Computed values

r2SCAN+U run on Fr2Li2CoO4 (space group #2) finished: magnetic moment = 0.00 μB per formula unit
r2SCAN+rVV10 run on KSr2Ni5Ge5 (space group #129) finished: magnetic moment = 0.00 μB per formula unit
r2SCAN+rVV10 run on Si2CO6 (space group C2/c) finished: magnetic moment = 0.00 μB/formula unit
r2SCAN run on LaSb2 (space group P4/nmm) finished: net magnetic moment per formula unit = 0.00 μB
TPSS run on kappa-Fe3AlC (space group #221) finished: magnetic moment = 3.49 μB per formula unit
r2SCAN run on MgHfFe3Ge (space group #164) finished: magnetic moment = 0.00 μB/formula unit
LDA+SOC run on γ′-trinickel aluminide (space group #221) finished: total magnetic moment per formula unit = 0.57 μB
HSEsol run on EuIrGe3 (space group #107) (remark: in its own antiferromagnetic order) finished: total magnetic moment = 0.00 μB/formula unit
HSE06+D3 run on arsenic telluride (space group #62) finished: magnetic moment = 0.00 μB per formula unit
r2SCAN run on Hf2C (space group #227) finished: total magnetic moment per formula unit = 0.00 μB
HSE06 run on Cs2CaGeF6 (space group #225) finished: total magnetic moment per formula unit = 0.00 μB
LDA run on Ni4Au (space group #12) (remark: another spin order may be lower) finished: total spin moment per formula unit = 2.25 μB